Computed values

Fr2RbYF6 (Fm-3m, no. 225) / r²SCAN / mean atoms-in-molecules (AIM) basin volume for Fr: 42.2 Å^3 / mean atoms-in-molecules (AIM) basin volume for Rb: 24.1 Å^3 / mean atoms-in-molecules (AIM) basin volume for Y: 12.1 Å^3 / mean atoms-in-molecules (AIM) basin volume for F: 18.0 Å^3
Ba3FeNb2O9 (C2/m, no. 12) / r2SCAN+U / mean atoms-in-molecules (AIM) basin volume for Ba: 21.5 Å^3 / mean atoms-in-molecules (AIM) basin volume for Fe: 9.3 Å^3 / mean atoms-in-molecules (AIM) basin volume for Nb: 8.9 Å^3 / mean atoms-in-molecules (AIM) basin volume for O: 12.9 Å^3
YMg3Zn (P21/m, no. 11) / r²SCAN / mean atoms-in-molecules (AIM) basin volume for Y: 22.2 Å^3 / mean atoms-in-molecules (AIM) basin volume for Mg: 15.9 Å^3 / mean atoms-in-molecules (AIM) basin volume for Zn: 44.9 Å^3
jeppeite (K2Ti6O13) (C2/m, no. 12) / r²SCAN / mean atoms-in-molecules (AIM) basin volume for K: 18.6 Å^3 / mean atoms-in-molecules (AIM) basin volume for Ti: 7.0 Å^3 / mean atoms-in-molecules (AIM) basin volume for O: 14.1 Å^3
YNi6As4 (P-6m2, no. 187) / r²SCAN / mean atoms-in-molecules (AIM) basin volume for Y: 14.2 Å^3 / mean atoms-in-molecules (AIM) basin volume for Ni: 11.6 Å^3 / mean atoms-in-molecules (AIM) basin volume for As: 16.8 Å^3
cubic RbCdF3 (Pm-3m) / r²SCAN / mean atoms-in-molecules (AIM) basin volume for Rb: 25.6 Å^3 / mean atoms-in-molecules (AIM) basin volume for Cd: 13.7 Å^3 / mean atoms-in-molecules (AIM) basin volume for F: 15.6 Å^3
Zr2Pd4Pt (C2/m, no. 12) / r²SCAN / mean atoms-in-molecules (AIM) basin volume for Zr: 12.8 Å^3 / mean atoms-in-molecules (AIM) basin volume for Pd: 17.7 Å^3 / mean atoms-in-molecules (AIM) basin volume for Pt: 19.3 Å^3
Ba6Zn2In (Immm, no. 71) / r²SCAN / mean atoms-in-molecules (AIM) basin volume for Ba: 40.1 Å^3 / mean atoms-in-molecules (AIM) basin volume for Zn: 42.4 Å^3 / mean atoms-in-molecules (AIM) basin volume for In: 67.4 Å^3
Zr15N16 (P-1, no. 2) / r²SCAN / mean atoms-in-molecules (AIM) basin volume for Zr: 11.4 Å^3 / mean atoms-in-molecules (AIM) basin volume for N: 13.2 Å^3
Sr3Co2O4Cl2 (I4/mmm) / r2SCAN+U / mean atoms-in-molecules (AIM) basin volume for Sr: 16.4 Å^3 / mean atoms-in-molecules (AIM) basin volume for Co: 11.2 Å^3 / mean atoms-in-molecules (AIM) basin volume for O: 13.1 Å^3 / mean atoms-in-molecules (AIM) basin volume for Cl: 28.0 Å^3
Mg5PdSn (P4/mmm, no. 123) / r²SCAN / mean atoms-in-molecules (AIM) basin volume for Mg: 8.0 Å^3 / mean atoms-in-molecules (AIM) basin volume for Pd: 54.1 Å^3 / mean atoms-in-molecules (AIM) basin volume for Sn: 55.8 Å^3
MnFe2CuN (P4/mmm, no. 123) / r²SCAN / mean atoms-in-molecules (AIM) basin volume for Mn: 10.8 Å^3 / mean atoms-in-molecules (AIM) basin volume for Fe: 11.1 Å^3 / mean atoms-in-molecules (AIM) basin volume for Cu: 14.6 Å^3 / mean atoms-in-molecules (AIM) basin volume for N: 8.8 Å^3
Li2Mn3O7 (P-1, no. 2) / r2SCAN+U / mean atoms-in-molecules (AIM) basin volume for Li: 3.1 Å^3 / mean atoms-in-molecules (AIM) basin volume for Mn: 6.7 Å^3 / mean atoms-in-molecules (AIM) basin volume for O: 13.2 Å^3
La3ScAl2O9 (P-3m1, no. 164) / r²SCAN / mean atoms-in-molecules (AIM) basin volume for La: 17.5 Å^3 / mean atoms-in-molecules (AIM) basin volume for Sc: 7.4 Å^3 / mean atoms-in-molecules (AIM) basin volume for Al: 3.0 Å^3 / mean atoms-in-molecules (AIM) basin volume for O: 12.0 Å^3
MgAl2O4 (Imma, no. 74) / r²SCAN / mean atoms-in-molecules (AIM) basin volume for Mg: 4.2 Å^3 / mean atoms-in-molecules (AIM) basin volume for Al: 3.5 Å^3 / mean atoms-in-molecules (AIM) basin volume for O: 13.5 Å^3
Cs9ScO4 (I4/mcm, no. 140) / r2SCAN+rVV10 / mean atoms-in-molecules (AIM) basin volume for Cs: 76.4 Å^3 / mean atoms-in-molecules (AIM) basin volume for Sc: 9.9 Å^3 / mean atoms-in-molecules (AIM) basin volume for O: 19.8 Å^3
CsLiCeBr6 (P-31c, no. 163) / r2SCAN+rVV10 / mean atoms-in-molecules (AIM) basin volume for Cs: 39.5 Å^3 / mean atoms-in-molecules (AIM) basin volume for Li: 3.9 Å^3 / mean atoms-in-molecules (AIM) basin volume for Ce: 18.7 Å^3 / mean atoms-in-molecules (AIM) basin volume for Br: 41.5 Å^3
CsYFeS3 (P21/m, no. 11) / r2SCAN+rVV10 / mean atoms-in-molecules (AIM) basin volume for Cs: 36.4 Å^3 / mean atoms-in-molecules (AIM) basin volume for Y: 14.3 Å^3 / mean atoms-in-molecules (AIM) basin volume for Fe: 12.4 Å^3 / mean atoms-in-molecules (AIM) basin volume for S: 31.9 Å^3
cubic RbBH4 (F-43m) / r²SCAN / mean atoms-in-molecules (AIM) basin volume for Rb: 28.0 Å^3 / mean atoms-in-molecules (AIM) basin volume for B: 4.1 Å^3 / mean atoms-in-molecules (AIM) basin volume for H: 11.6 Å^3
RbSr2US5 (Immm) / r2SCAN+rVV10 / mean atoms-in-molecules (AIM) basin volume for Rb: 30.7 Å^3 / mean atoms-in-molecules (AIM) basin volume for Sr: 20.2 Å^3 / mean atoms-in-molecules (AIM) basin volume for U: 17.7 Å^3 / mean atoms-in-molecules (AIM) basin volume for S: 35.1 Å^3
Pt2CuB2 (I4/mmm, no. 139) / r²SCAN / mean atoms-in-molecules (AIM) basin volume for Pt: 17.4 Å^3 / mean atoms-in-molecules (AIM) basin volume for Cu: 11.2 Å^3 / mean atoms-in-molecules (AIM) basin volume for B: 5.7 Å^3
Ca4N4Se (Pnma, no. 62) / r²SCAN / mean atoms-in-molecules (AIM) basin volume for Ca: 13.6 Å^3 / mean atoms-in-molecules (AIM) basin volume for N: 16.0 Å^3 / mean atoms-in-molecules (AIM) basin volume for Se: 37.4 Å^3
YIr2Ga5 (Immm, no. 71) / r²SCAN / mean atoms-in-molecules (AIM) basin volume for Y: 16.3 Å^3 / mean atoms-in-molecules (AIM) basin volume for Ir: 23.6 Å^3 / mean atoms-in-molecules (AIM) basin volume for Ga: 15.4 Å^3
RbLuPo2 (R-3m, no. 166) / r2SCAN+rVV10 / mean atoms-in-molecules (AIM) basin volume for Rb: 30.1 Å^3 / mean atoms-in-molecules (AIM) basin volume for Lu: 17.0 Å^3 / mean atoms-in-molecules (AIM) basin volume for Po: 52.4 Å^3
Ni3OF5 (P1) / r2SCAN+U / mean atoms-in-molecules (AIM) basin volume for Ni: 8.6 Å^3 / mean atoms-in-molecules (AIM) basin volume for O: 12.4 Å^3 / mean atoms-in-molecules (AIM) basin volume for F: 12.2 Å^3
TlAsBr4 (C2/c, no. 15) / r2SCAN+rVV10 / mean atoms-in-molecules (AIM) basin volume for Tl: 31.7 Å^3 / mean atoms-in-molecules (AIM) basin volume for As: 17.4 Å^3 / mean atoms-in-molecules (AIM) basin volume for Br: 36.1 Å^3
FeV3Sb2(PO4)6 (P1, no. 1) / r2SCAN+U / mean atoms-in-molecules (AIM) basin volume for Fe: 7.7 Å^3 / mean atoms-in-molecules (AIM) basin volume for V: 8.0 Å^3 / mean atoms-in-molecules (AIM) basin volume for Sb: 20.1 Å^3 / mean atoms-in-molecules (AIM) basin volume for P: 2.8 Å^3 / mean atoms-in-molecules (AIM) basin volume for O: 15.7 Å^3
La3IrBr3 (I4132) / r2SCAN+rVV10 / mean atoms-in-molecules (AIM) basin volume for La: 23.7 Å^3 / mean atoms-in-molecules (AIM) basin volume for Ir: 35.1 Å^3 / mean atoms-in-molecules (AIM) basin volume for Br: 38.3 Å^3
WMo2Se2S4 (P3m1, no. 156) / r2SCAN+rVV10 / mean atoms-in-molecules (AIM) basin volume for W: 12.9 Å^3 / mean atoms-in-molecules (AIM) basin volume for Mo: 13.0 Å^3 / mean atoms-in-molecules (AIM) basin volume for Se: 23.0 Å^3 / mean atoms-in-molecules (AIM) basin volume for S: 22.6 Å^3
CaRh4Sb12 (Im-3, no. 204) / r²SCAN / mean atoms-in-molecules (AIM) basin volume for Ca: 15.8 Å^3 / mean atoms-in-molecules (AIM) basin volume for Rh: 19.6 Å^3 / mean atoms-in-molecules (AIM) basin volume for Sb: 26.6 Å^3
ZrNb5Ru6 (P2/m) / r²SCAN / mean atoms-in-molecules (AIM) basin volume for Zr: 12.0 Å^3 / mean atoms-in-molecules (AIM) basin volume for Nb: 13.5 Å^3 / mean atoms-in-molecules (AIM) basin volume for Ru: 18.8 Å^3
Ba2Au3Sn5 (C2/c, no. 15) / r²SCAN / mean atoms-in-molecules (AIM) basin volume for Ba: 27.7 Å^3 / mean atoms-in-molecules (AIM) basin volume for Au: 28.5 Å^3 / mean atoms-in-molecules (AIM) basin volume for Sn: 26.5 Å^3